Computed values

In4GaN5 (space group P21)
functional: an estimate of the branch point (r2SCAN)
E_CNL − E_V: 1.42 eV